When the point defect Cr_Sn in Co2 Mn1 Sn1 in No. 225 (1 out of 8) is calculated with PBEsol+DMFT, the largest lasting moment of a d shell in the paramagnet is 3.620 μB and the largest instantaneous moment of a d shell is 3.753 μB.
When NiSe2 (nickel diselenide) in No. 12 (+3.6% (001) biaxial strain, out-of-plane dimension fixed) is calculated with PBEsol+DMFT, the largest lasting moment of a d shell in the paramagnet is 0.231 μB, the largest instantaneous moment of a d shell is 1.100 μB and the mass enhancement of the quasiparticles is 1.332.
We ran PBEsol+DMFT on Mn7 Ni1 in No. 47 (biaxially strained by +4.5% in the (001) plane) and found that its largest lasting moment of a d shell in the paramagnet is 1.251 μB, its largest instantaneous moment of a d shell is 2.403 μB and its mass enhancement of the quasiparticles is 2.454.
We ran PBEsol+DMFT on epsilon-niobium mononitride in No. 194 (P = 6 GPa) and found that its largest lasting moment of a d shell in the paramagnet is 0.129 μB, its largest instantaneous moment of a d shell is 1.591 μB and its mass enhancement of the quasiparticles is 1.121.